First-principles data

- rock-salt CsH (Fm-3m): r²SCAN+rVV10 shear modulus 6.8 GPa, Young's modulus 16.9 GPa, Poisson coefficient 0.23, D_calc 3.58 g/cm³, inverse volume compressibility 10.5 GPa, AU 1.8 [measured: density = 3.41 g/cm³ (cubic), bulk modulus = 8 GPa (NaCl structure)]
- Pd2Se3 (Cmcm): r²SCAN+rVV10 shear modulus 15.6 GPa, Young's modulus 40.6 GPa, Poisson coefficient 0.30, D_calc 6.57 g/cm³, inverse volume compressibility 28.8 GPa, AU 3.6
- monoclinic Ba2SiTe4 (P2_1/m): r²SCAN+rVV10 shear modulus 12 GPa, Young's modulus 31 GPa
- monoclinic Y2Mg3Ru2 (C2/m): DFT-r2SCAN shear modulus 24.1 GPa, Young's modulus 64.3 GPa, Poisson coefficient 0.33, D_calc 4.92 g/cm³, inverse volume compressibility 63.3 GPa, AU 0.72
- tetragonal Y2PtCu4Ga3 (P-4m2): DFT-r2SCAN shear modulus 28.0 GPa, Young's modulus 77.7 GPa, Poisson coefficient 0.39, D_calc 8.25 g/cm³, inverse volume compressibility 112 GPa, AU 0.52
- CaTaAsO6 (P-31c): DFT-r2SCAN shear modulus 58.5 GPa, Young's modulus 151 GPa, Poisson coefficient 0.29, D_calc 5.81 g/cm³, inverse volume compressibility 105 GPa, AU 1.1
- Zr5IrZn4 (P4/mmm): DFT-r2SCAN shear modulus 41.7 GPa, Young's modulus 113 GPa, Poisson coefficient 0.35, D_calc 8.28 g/cm³, inverse volume compressibility 127 GPa, AU 1.6
- Y5BiP6 (C2/m): DFT-r2SCAN shear modulus 61.1 GPa, Young's modulus 149 GPa, Poisson coefficient 0.22, D_calc 4.97 g/cm³, inverse volume compressibility 88.7 GPa, AU 0.48
- HfAs2 (Pnma): DFT-r2SCAN shear modulus 80 GPa, Young's modulus 198 GPa
- cubic TaMnRuSi (F-43m): DFT-r2SCAN shear modulus 135 GPa, Young's modulus 348 GPa, Poisson coefficient 0.29, D_calc 11.4 g/cm³, inverse volume compressibility 274 GPa, AU 0.04
- cubic NiIn2 (Fm-3m): DFT-r2SCAN shear modulus 40.6 GPa, Young's modulus 106 GPa, Poisson coefficient 0.31, D_calc 8.18 g/cm³, inverse volume compressibility 92.4 GPa, AU 0.04
- tetragonal VCr7 (I4/mmm): DFT-r2SCAN shear modulus 102 GPa, Young's modulus 237 GPa, Poisson coefficient 0.16, D_calc 6.65 g/cm³, inverse volume compressibility 117 GPa, AU 0.27